DFT results

compound	symmetry	case	method	result
tetragonal BaMg4	I4/mmm	-	PBEsol	wavenumber of the lowest-lying optical phonon at the Brillouin zone centre (negative if imaginary) 82.95 cm-1; phonon contribution to the basal-plane electrical resistivity at room temperature 23.12 μΩ-cm; phonon-limited electrical resistivity ρ_c at room temperature 30.98 μΩ-cm; electron-phonon coupling constant λ 0.531; average distance an electron travels between collisions at room temperature 5.619 nm
tetragonal LiMgGaSn	P4mm	-	r2SCAN	theoretical density 4.61 g/cm3; decomposition energy (negative if stable) 116 meV atom⁻¹; cohesive energy E_c 2.54 eV/atom; electronic density of states at the Fermi level N(E_F) 0.29 per eV per atom
hexagonal LiNbO2	P63/mmc	(0001)-plane biaxial strain: +0.75%	GW (G₀W₀@PBE)	calculated minimum direct band gap 2.383 eV
orthorhombic La2Al2SeS5	Pmc21	-	PBE	volume per atom 21.4 Å³ per atom
tetragonal NiAgCu2	I4/mmm	-	PET-OMat-S (machine-learned potential)	G_VRH 41.83 GPa; modulus of elasticity (Hill average) 114.1 GPa; C11 168.3 GPa; C12 122.6 GPa; C13 127.6 GPa; C33 167.6 GPa
rhombohedral Hf2CN	R-3m	neutral Va(Hf), 52-atom host supercell	r2SCAN	average DOS within approximately ±0.4 eV of the Fermi level 0.181 states/eV per atom
cubic Na14F13	Fm-3m	-	r²SCAN with independent particles and HSE06's gap, at 589 nm	refractive-index anisotropy Δn at 589 nm (when below the direct energy gap) 0.000
hexagonal MgAuSn	P63mc	-	SevenNet-0 (machine-learned potential)	wavenumber of the lowest-lying optical phonon at the Brillouin zone centre (negative if imaginary) 36.09 cm-1
TlCr3V2S8	Cm	-	r2SCAN	calculated lowest direct bandgap 0.62 eV
hexagonal TmPt2Al	P63/mmc	-	r2SCAN	E_f -1.31 eV/atom
La2Mn2O3Se2	I4/mmm	spins ferromagnetic	PBEsol	magnetic moment 0.90 Bohr magnetons per atom
triclinic Lu2Cu(SO4)2(TeO3)2	P-1	-	r2SCAN	calculated lowest direct bandgap 1.72 eV